Compound & Symmetry & Case & Functional & Cell volume per atom [Å³ per atom] \\
\hline
MgZn$_2$F$_6$ & P$\bar{3}$1m, #162 & pressure: 12 GPa & PBEsol+D3(BJ) & 10.0 \\